Simulation summary

## Pt₆Rh₂Ru (space group No. 12), neutral point defect V_Pt (next to 6 Pt, 5 Rh and 1 Ru), 36-site supercell, all Δμ = 0 relative to the elemental phases
SCAN+rVV10 results
remark: doubtful: it includes the strain energy of another functional's geometry
formation energy E_f: 1.41 eV

## Ta3W2Mo (space group Pm), neutral W vacancy (8-fold site), 36-atom cell, from the pure elements
MACE-MPA-0 (machine-learned potential) results
formation energy E_f: 3.86 eV

## ordered CdSn₀.₅Ge₀.₅P₂ (space group No. 82), neutral point defect V_Sn, tin-rich environment
r²SCAN results
remark: ends as P on Sn's site beside a vacancy of P
formation energy E_f: 2.04 eV

## CoFeMn₁₄ (space group No. 123), neutral point defect V_Co, cobalt-rich environment
r²SCAN results
formation energy E_f: 2.02 eV

## Hg₂CdS₃ (space group No. 119), neutral point defect V_S (next to 2 Cd and 2 Hg), 30-site supercell, all Δμ = 0 relative to the elemental phases
SevenNet-0 (machine-learned potential) results
formation energy E_f: 1.50 eV

## AgPdPt₂Sc₄ (space group No. 166), neutral point defect Sc_Ag, 32-site supercell, all Δμ = 0 relative to the elemental phases
WC results
remark: doubtful: it includes the strain energy of another functional's geometry
formation energy E_f: 1.20 eV

## Fr2MoOCl5 (space group I4mm), neutral O vacancy, 36-atom cell, from the pure elements
r2SCAN+rVV10 results
formation energy E_f: 3.35 eV

## calcium magnesium nitride (CaMg₂N₂) (space group No. 164), neutral point defect V_Ca, calcium-rich environment
r²SCAN results
formation energy E_f: 5.59 eV

## TaFe4Zn (space group F-43m), neutral N interstitial, 24-atom cell, from the pure elements
SevenNet-0 (machine-learned potential) results
formation energy E_f: 0.05 eV

## In₄NAs₃ (space group No. 38), neutral point defect In_As (site 1 of 2), 32-site supercell, all Δμ = 0 relative to the elemental phases
LDA results
remark: doubtful: it includes the strain energy of another functional's geometry
formation energy E_f: 1.21 eV

## In4Al4P3As5 (space group Cm), neutral As-on-Al antisite (next to 2 As and 2 P), 32-atom cell, from the pure elements
r²SCAN results
formation energy E_f: 2.71 eV

## RhMoP (space group No. 62), neutral point defect V_Rh, 24-site supercell, all Δμ = 0 relative to the elemental phases
r²SCAN results
formation energy E_f: 1.83 eV

## RuSc₄Mg₃ (space group No. 123), neutral point defect Hᵢ, 32-site supercell, all Δμ = 0 relative to the elemental phases
GGA-PBEsol results
formation energy E_f: -0.70 eV

## AsTe (space group No. 225), neutral point defect V_Te, tellurium-rich environment
r2SCAN+rVV10 results
formation energy E_f: -0.09 eV

## Zn₅Ba (space group No. 63), neutral point defect V_Zn, 8g position, fractional coordinates 0.19, 0.77, 0.25, Zn-rich chemical potential
r²SCAN results
formation energy E_f: 1.06 eV

## Sr2IrAuIn4 (space group Amm2), neutral In-on-Au antisite, 32-atom cell, from the pure elements
HSE results
remark: doubtful: it includes the strain energy of another functional's geometry
formation energy E_f: 0.89 eV